Simulation summary

formula & symmetry & case & theory & remark & result \\
\hline
InBiTl2I6 & R3 & - & r2SCAN+rVV10 & - & In NQCC (absolute value) 15.3 MHz; highest pure quadrupole resonance frequency of indium 2.56 MHz \\
Pm-3m CsAu(110) on Fm-3m MnO(100) & - & - & r2SCAN+rVV10 with HSE06 band edges & - & VBM of CsAu relative to MnO 0.64 eV; CBM of CsAu relative to MnO -1.29 eV \\
Be2Sn2As3P & C2 & Sb on Sn's site & r2SCAN with HSE06 band edges & - & ε(+1/0) − E_v 0.96 eV; E_c − ε(+1/0) 0.41 eV \\
YPt3 contact on InGaAs2(001) & - & - & r2SCAN with HSE06 band edges & this method failed its lab check & electron injection barrier -0.07 eV; hole injection barrier 0.58 eV \\
GaIn2Mg7 & P3m1 & neutral indium monovacancy (8-fold site), 40-atom cell, from the pure elements & PBEsol & - & energy of formation 1.11 eV \\
Ho2Al3Ge4 & Cmce & - & r2SCAN & - & n(Ho 5d) per atom summed over filled states 2.2; mean energy of the filled holmium 5d states measured from the Fermi level -3.43 eV; n(Al 3p) per atom summed over filled states 1.9; mean energy of the filled aluminum 3p states measured from the Fermi level -5.43 eV; n(Ge 4s) per atom summed over filled states 1.3; mean energy of the filled germanium 4s states measured from the Fermi level -8.95 eV \\
ZnCoY2C & P4/mmm & - & r2SCAN & - & ε_2 at 3 eV excluding the intraband (Drude) term 11; ε_2 at 5 eV excluding the intraband (Drude) term 5.0 \\
LuY3Ba4O10 & Cm & -3% biaxial strain in the (010) plane, other dimensions held & r2SCAN & - & total (electronic + ionic) dielectric constant 14.1 \\